1. GaPSe4 [C2/c, No. 15]: r²SCAN+rVV10 11 component of the elastic stiffness tensor in Voigt notation 24.1 GPa, 12 component of the elastic stiffness tensor in Voigt notation 4.9 GPa, 13 component of the elastic stiffness tensor in Voigt notation 4.7 GPa, 22 component of the elastic stiffness tensor in Voigt notation 93.4 GPa, 23 component of the elastic stiffness tensor in Voigt notation 2.4 GPa, 33 component of the elastic stiffness tensor in Voigt notation 20.5 GPa
2. ZrTiMoPt [F-43m]: DFT (r2SCAN) 11 component of the elastic stiffness tensor in Voigt notation 326 GPa, 12 component of the elastic stiffness tensor in Voigt notation 119 GPa, 44 component of the elastic stiffness tensor in Voigt notation 68.9 GPa
3. Sc6Co5Cu [Immm, No. 71]: DFT (r2SCAN) 11 component of the elastic stiffness tensor in Voigt notation 173 GPa, 12 component of the elastic stiffness tensor in Voigt notation 53.8 GPa, 13 component of the elastic stiffness tensor in Voigt notation 57.8 GPa, 22 component of the elastic stiffness tensor in Voigt notation 181 GPa, 23 component of the elastic stiffness tensor in Voigt notation 54.6 GPa, 33 component of the elastic stiffness tensor in Voigt notation 174 GPa
4. HfNbP [Pnma, No. 62]: DFT (r2SCAN) 11 component of the elastic stiffness tensor in Voigt notation 328 GPa, 12 component of the elastic stiffness tensor in Voigt notation 152 GPa, 13 component of the elastic stiffness tensor in Voigt notation 83.1 GPa, 22 component of the elastic stiffness tensor in Voigt notation 294 GPa, 23 component of the elastic stiffness tensor in Voigt notation 122 GPa, 33 component of the elastic stiffness tensor in Voigt notation 342 GPa
5. GdMn4Al8 [I4/mmm, No. 139]: DFT (r2SCAN) 11 component of the elastic stiffness tensor in Voigt notation 232 GPa, 12 component of the elastic stiffness tensor in Voigt notation 33.6 GPa, 13 component of the elastic stiffness tensor in Voigt notation 35.8 GPa, 33 component of the elastic stiffness tensor in Voigt notation 207 GPa, 44 component of the elastic stiffness tensor in Voigt notation 73.9 GPa, 66 component of the elastic stiffness tensor in Voigt notation 61.9 GPa
6. Ta2NbW8 [C2/m, No. 12]: DFT (r2SCAN) 46 component of the elastic stiffness tensor in Voigt notation 3.7 GPa
7. AgRhF6 [P-1, No. 2]: DFT (r2SCAN) 11 component of the elastic stiffness tensor in Voigt notation 55.8 GPa, 12 component of the elastic stiffness tensor in Voigt notation 15.2 GPa, 13 component of the elastic stiffness tensor in Voigt notation 28.6 GPa, 22 component of the elastic stiffness tensor in Voigt notation 39.3 GPa, 23 component of the elastic stiffness tensor in Voigt notation 22.2 GPa, 33 component of the elastic stiffness tensor in Voigt notation 58.5 GPa
8. Ca2MnO3 [I4/mmm]: r²SCAN+U 11 component of the elastic stiffness tensor in Voigt notation 224 GPa, 12 component of the elastic stiffness tensor in Voigt notation 72.0 GPa, 13 component of the elastic stiffness tensor in Voigt notation 74.5 GPa, 33 component of the elastic stiffness tensor in Voigt notation 239 GPa, 44 component of the elastic stiffness tensor in Voigt notation 80.2 GPa, 66 component of the elastic stiffness tensor in Voigt notation 80.9 GPa
9. CuScS2 [P3m1, No. 156]: DFT (r2SCAN) 11 component of the elastic stiffness tensor in Voigt notation 159 GPa, 12 component of the elastic stiffness tensor in Voigt notation 60.0 GPa, 13 component of the elastic stiffness tensor in Voigt notation 55.8 GPa, 33 component of the elastic stiffness tensor in Voigt notation 159 GPa, 44 component of the elastic stiffness tensor in Voigt notation 30.9 GPa, 14 component of the elastic stiffness tensor in Voigt notation 7.7 GPa
10. LaBiRu2O7 [Imma]: DFT (r2SCAN) 44 component of the elastic stiffness tensor in Voigt notation 89.0 GPa, 55 component of the elastic stiffness tensor in Voigt notation 82.9 GPa, 66 component of the elastic stiffness tensor in Voigt notation 72.2 GPa
11. Er3GaS6 [Cmc2_1, No. 36]: DFT (r2SCAN) 44 component of the elastic stiffness tensor in Voigt notation 26.8 GPa, 55 component of the elastic stiffness tensor in Voigt notation 29.2 GPa, 66 component of the elastic stiffness tensor in Voigt notation 25.9 GPa
12. Sr12P5N2 [C2/m, No. 12]: r²SCAN+rVV10 46 component of the elastic stiffness tensor in Voigt notation 2.7 GPa
13. ZrCo5Ga7 [Imm2, No. 44]: DFT (r2SCAN) 11 component of the elastic stiffness tensor in Voigt notation 248 GPa, 12 component of the elastic stiffness tensor in Voigt notation 96.9 GPa, 13 component of the elastic stiffness tensor in Voigt notation 78.6 GPa, 22 component of the elastic stiffness tensor in Voigt notation 239 GPa, 23 component of the elastic stiffness tensor in Voigt notation 81.1 GPa, 33 component of the elastic stiffness tensor in Voigt notation 281 GPa
14. AuZnIn2 [Amm2, No. 38]: DFT (r2SCAN) 11 component of the elastic stiffness tensor in Voigt notation 86.9 GPa, 12 component of the elastic stiffness tensor in Voigt notation 52.5 GPa, 13 component of the elastic stiffness tensor in Voigt notation 67.1 GPa, 22 component of the elastic stiffness tensor in Voigt notation 70.1 GPa, 23 component of the elastic stiffness tensor in Voigt notation 59.2 GPa, 33 component of the elastic stiffness tensor in Voigt notation 123 GPa
15. Ca8Bi5Te [I-4, No. 82]: r²SCAN+rVV10 16 component of the elastic stiffness tensor in Voigt notation -2.5 GPa
16. KCu2(SO4)2(OH)2 [C2/m, No. 12]: DFT (r2SCAN) 44 component of the elastic stiffness tensor in Voigt notation 31.6 GPa, 55 component of the elastic stiffness tensor in Voigt notation 26.2 GPa, 66 component of the elastic stiffness tensor in Voigt notation 22.0 GPa, 15 component of the elastic stiffness tensor in Voigt notation 12.4 GPa, 25 component of the elastic stiffness tensor in Voigt notation 10.7 GPa, 35 component of the elastic stiffness tensor in Voigt notation 7.0 GPa
17. LuNi4Au [F-43m, No. 216]: DFT (r2SCAN) 11 component of the elastic stiffness tensor in Voigt notation 265 GPa, 12 component of the elastic stiffness tensor in Voigt notation 123 GPa, 44 component of the elastic stiffness tensor in Voigt notation 85.2 GPa
18. La6As2PS3 [C2/m, No. 12]: r²SCAN+rVV10 44 component of the elastic stiffness tensor in Voigt notation 79.7 GPa, 55 component of the elastic stiffness tensor in Voigt notation 37.3 GPa, 66 component of the elastic stiffness tensor in Voigt notation 33.7 GPa, 15 component of the elastic stiffness tensor in Voigt notation 21.9 GPa, 25 component of the elastic stiffness tensor in Voigt notation -10.7 GPa, 35 component of the elastic stiffness tensor in Voigt notation -7.6 GPa
19. Tb2Ir3Ge5 [Ibam]: DFT (r2SCAN) 11 component of the elastic stiffness tensor in Voigt notation 237 GPa, 12 component of the elastic stiffness tensor in Voigt notation 124 GPa, 13 component of the elastic stiffness tensor in Voigt notation 119 GPa, 22 component of the elastic stiffness tensor in Voigt notation 261 GPa, 23 component of the elastic stiffness tensor in Voigt notation 110 GPa, 33 component of the elastic stiffness tensor in Voigt notation 199 GPa
20. CrB-type YCo [Cmcm]: DFT (r2SCAN) 44 component of the elastic stiffness tensor in Voigt notation 32.0 GPa, 55 component of the elastic stiffness tensor in Voigt notation 38.1 GPa, 66 component of the elastic stiffness tensor in Voigt notation 39.7 GPa
21. BaRuF6 [P-1, No. 2]: DFT (r2SCAN) 44 component of the elastic stiffness tensor in Voigt notation 29.2 GPa, 55 component of the elastic stiffness tensor in Voigt notation 32.6 GPa, 66 component of the elastic stiffness tensor in Voigt notation 24.7 GPa, 14 component of the elastic stiffness tensor in Voigt notation 7.3 GPa, 15 component of the elastic stiffness tensor in Voigt notation 1.1 GPa, 16 component of the elastic stiffness tensor in Voigt notation -1.3 GPa
22. Ba3Mn2V4O14F2 [C2/m, No. 12]: r²SCAN+U 11 component of the elastic stiffness tensor in Voigt notation 71.0 GPa, 12 component of the elastic stiffness tensor in Voigt notation 45.0 GPa, 13 component of the elastic stiffness tensor in Voigt notation 37.7 GPa, 22 component of the elastic stiffness tensor in Voigt notation 141 GPa, 23 component of the elastic stiffness tensor in Voigt notation 31.9 GPa, 33 component of the elastic stiffness tensor in Voigt notation 103 GPa
23. Sr3Ti2VO9 [C2/m, No. 12]: r²SCAN+U 46 component of the elastic stiffness tensor in Voigt notation -0.8 GPa
24. La2ZnGa [P4/mmm, No. 123]: DFT (r2SCAN) 11 component of the elastic stiffness tensor in Voigt notation 97.2 GPa, 12 component of the elastic stiffness tensor in Voigt notation 19.1 GPa, 13 component of the elastic stiffness tensor in Voigt notation 38.1 GPa, 33 component of the elastic stiffness tensor in Voigt notation 73.5 GPa, 44 component of the elastic stiffness tensor in Voigt notation 32.5 GPa, 66 component of the elastic stiffness tensor in Voigt notation 14.7 GPa